Computed values

NbPt3 in Pm-3m by PBEsol+DMFT => Sommerfeld coefficient γ 17.784 mJ/(mol K²)
Pd6Ag5Al in Cmmm by r²SCAN => energy above the convex hull 22 meV atom⁻¹, atomization energy per atom 3.79 eV per atom, density of states at the Fermi level 0.20 per eV per atom, γ_band 5.6 mJ/(mol K²), density ρ 10.57 g cm⁻³
LaNiPdSb2 in P4/nmm by r²SCAN => energy above the convex hull 61 meV atom⁻¹, atomization energy per atom 4.37 eV per atom, density of states at the Fermi level 0.45 per eV per atom, γ_band 5.25 mJ/(mol K²), density ρ 8.36 g cm⁻³, ΔEf with SOC -0.815 eV per atom
LBO (LiB3O5) in Pna21 by r²SCAN => CV at 50 K 9.9 J/(mol K), CV at 100 K 34.2 J/(mol K), CV at 200 K 80.1 J/(mol K), CV at 298 K 115.2 J/(mol K), CV at 600 K 176.4 J/(mol K), CV at 1000 K 203.4 J/(mol K); vs measured: heat capacity = 126.5 J/(mol K) (single crystal, 298 K)
Zr5Ru4Ir in P4/mmm by r²SCAN => energy above the convex hull 22 meV atom⁻¹, atomization energy per atom 6.82 eV per atom, density of states at the Fermi level 0.34 per eV per atom, γ_band 8.0 mJ/(mol K²), density ρ 10.04 g cm⁻³, ΔEf with SOC -0.747 eV per atom
VRuRh6 in P4/mmm by r²SCAN => energy above the convex hull 59 meV atom⁻¹, atomization energy per atom 5.61 eV per atom, density of states at the Fermi level 0.90 per eV per atom, γ_band 16.96 mJ/(mol K²), density ρ 11.7 g cm⁻³
amorphous Al95Ta5 oxide by r2SCAN+rVV10 (remark: a learned potential made the glass) => S_vib at room temperature 1.60 k_B per atom, zero-point energy 90.4 meV atom⁻¹
La3FeSb in Pm-3m by r2SCAN+rVV10 => energy above the convex hull 174 meV atom⁻¹, atomization energy per atom 4.56 eV per atom, density of states at the Fermi level 0.70 per eV per atom, γ_band 8.25 mJ/(mol K²), density ρ 7.05 g cm⁻³, ΔEf with SOC -0.479 eV per atom
Hf2ZrTaN in P4/mmm by r²SCAN => energy above the convex hull 89 meV atom⁻¹, atomization energy per atom 6.98 eV per atom, density of states at the Fermi level 0.53 per eV per atom, γ_band 6.25 mJ/(mol K²), density ρ 12.06 g cm⁻³, ΔEf with SOC -0.754 eV per atom
a-C-Si-H-N (28 at.% Si, 6 at.% H and 5 at.% N, balance C, density 2.060 g/cm³) by r2SCAN+rVV10 (remark: a learned potential made the glass) => S_vib at room temperature 1.199 k_B per atom, zero-point energy 131 meV atom⁻¹
AgW6Te6 in C2/m by r2SCAN+rVV10 => energy above the convex hull 43 meV atom⁻¹, atomization energy per atom 5.31 eV per atom, density of states at the Fermi level 0.24 per eV per atom, γ_band 7.5 mJ/(mol K²), density ρ 9.94 g cm⁻³, ΔEf with SOC -0.015 eV per atom
Ba2YReO6 in Fm-3m by r²SCAN => energy above the convex hull 0.0 meV atom⁻¹, atomization energy per atom 6.20 eV per atom, density of states at the Fermi level 0.40 per eV per atom, γ_band 9.5 mJ/(mol K²), density ρ 7.28 g cm⁻³, ΔEf with SOC -2.922 eV per atom
TiO in Cm by r2SCAN+U => energy above the convex hull 68 meV atom⁻¹, density of states at the Fermi level 0.11 per eV per atom, γ_band 0.50 mJ/(mol K²), density ρ 4.84 g cm⁻³; vs measured: TiO (rock salt, Fm-3m): density = 4888 kg/m³, or 4.888 g/cm³
Ca2Rh3As in R-3m by PBEsol+DMFT => Sommerfeld coefficient γ 8.190 mJ/(mol K²)
LaAu2Zn2 in P4/nmm by r²SCAN => energy above the convex hull 13 meV atom⁻¹, atomization energy per atom 3.35 eV per atom, density of states at the Fermi level 0.69 per eV per atom, γ_band 8.20 mJ/(mol K²), density ρ 10.65 g cm⁻³, ΔEf with SOC -0.630 eV per atom
TiBe2C2 in P-3m1, at: M by r2SCAN, harmonic, at constant volume => r²SCAN-calculated harmonic lattice heat capacity Cv at 298 K 72.5 J/(mol K)